DFT results

Within revPBE, RhIrAgCu (P3m1, No. 156) is found to have a unit-cell volume (Z = 1) of 59.57 Å³ and a volume per atom of 14.89 Å³.
Sn₅Se₈ (R3̄m, No. 166) was studied in r²SCAN+rVV10, where its unit cell volume (hexagonal axes) equals 1063 Å³ and its number of atoms in the cell equals 39.
PdIr (R-3m) was studied in PBE, where its conventional cell volume (hexagonal axes, Z = 6) equals 177.4 Å³.
Within MACE-MPA-0 (machine-learned potential), Ti4N2PSe (P-6m2) is found to have a conventional cell volume of 100.9 Å³, a number of formula units Z of 1 and a volume per atom of 12.61 Å³.
Rb₄PtPdF₁₂ (R3̄m, No. 166) was studied in PBE, where its unit-cell volume (hexagonal axes, 54 atoms) equals 1022 Å³.
PtCuAg₄ (C2/m, No. 12) was studied in PET-OMAD-S (machine-learned potential), where its unit cell volume equals 185.4 Å³ and its number of formula units Z equals 2.
Within SevenNet-l3i5 (machine-learned potential), Ba₃SrZn₃Br₁₄ (P31m, No. 157) is found to have a unit cell volume of 662.2 Å³ and a number of atoms in the cell of 21.
Within SevenNet-0 (machine-learned potential), Mg5InGa (P4/mmm) is found to have a volume of the unit cell of 161.2 Å³ and a number of formula units Z of 1.
Within HSEsol, aragonite-type SrCO₃ is found to have a cell volume (Z = 4) of 252.0 Å³.
Y₂Bi₁₂InIrO₂₄ (R3̄, No. 148) was studied in r²SCAN, where its conventional cell volume (hexagonal axes) equals 1997 Å³ and its number of formula units Z equals 3.
Fr₃CrF₇ (Pbam, No. 55) was studied in r²SCAN+U, where its volume of the conventional unit cell equals 463.3 Å³ and its number of formula units Z equals 2.
Within PET-MAD-S 1.6+D3(BJ) (machine-learned potential), BiTeCl (P63mc) is found to have a unit cell volume of 196.9 Å³, a number of atoms in the cell of 6 and a volume per atom of 32.81 Å³.
Y6Ga6Se2S (C2/m) was studied in PET-MAD-S 1.6 (machine-learned potential), where its conventional cell volume equals 659.1 Å³ and its number of atoms in the cell equals 30.
TaHg3 (Pm-3m) was studied in SevenNet-0 (machine-learned potential), where its unit cell volume (4 atoms) equals 83.15 Å³ and its volume per atom equals 20.79 Å³.
Nb₂CN (Cmc2₁, No. 36) was studied in SevenNet-0 (machine-learned potential), where its cell volume V equals 184.2 Å³ and its number of formula units Z equals 4.
Si2O3(SO4) (Cm) was studied in r²SCAN0, where its cell volume V equals 288.6 Å³ and its number of atoms in the cell equals 20.
Within r²SCAN, zinc-blende GeC (F-43m) is found to have a unit cell volume of 95.31 Å³ and a number of formula units Z of 4.
Within HSE06, RuPt (Pmma, No. 51) is found to have a volume of the conventional unit cell of 56.73 Å³ and a number of atoms in the cell of 4.
Sc3Pt2Al (Immm) was studied in PET-OMat-S (machine-learned potential), where its unit cell volume equals 230.4 Å³ and its number of formula units Z equals 2.
LuAl₃ (P6₃/mmc, No. 194) was studied in r²SCAN, where its unit cell volume equals 147.3 Å³ and its number of atoms in the cell equals 8.
Within MS2, Ba₂YInSe₅ (Cmc2₁, No. 36) is found to have a unit cell volume (Z = 4) of 1081 Å³.
Within r²SCAN, Cu6AmO8Cl (Fm-3m) is found to have a unit cell volume (Z = 4) of 791.0 Å³ and a volume per atom of 12.36 Å³.
La₇YTi₈Sb₈O₄₈ (P312, No. 149) was studied in HSE06, where its unit-cell volume equals 964.8 Å³ and its number of atoms in the cell equals 72.
LaAg₃O₆ (P2₁/m, No. 11) was studied in r²SCAN, where its unit cell volume equals 273.8 Å³ and its number of formula units Z equals 2.